| Crystal | Symmetry | Method | Result |
|---|---|---|---|
| Ba2Ga5Ge (barium gallium germanide) | Cmcm | r2SCAN | absorption cross section per unit volume of a small sphere in water from 400 to 700 nm 13 μm²/μm³; absorption cross section per unit volume of a small sphere in water from 700 to 1350 nm 4.5 μm²/μm³ |
| In4GaSn2 | R-3m | r2SCAN | imaginary part of the interband dielectric function at 0.5 eV 160; imaginary part of the interband dielectric function at 0.75 eV 90; imaginary part of the interband dielectric function at 1 eV 60; imaginary part of the interband dielectric function at 1.25 eV 42; imaginary part of the interband dielectric function at 1.5 eV 33; imaginary part of the interband dielectric function at 2 eV 19 |
| La2PtCuAs2O2 | P-4m2 | r2SCAN | ρλ product along the least favorable axis 649 ×10⁻¹⁶ Ω m² |
| TaFeNiIr intermetallic | Pmmm | r²SCAN+SOC | magnetocrystalline anisotropy energy per unit volume 1.52 MJ/m³; anisotropy energy E_ani 0.51 meV per magnetic atom; magnetic anisotropy field H_K 9.4 T; hardness parameter κ 3.40; upper limit of the energy product 33 kJ/m³; spin magnetisation 0.41 T |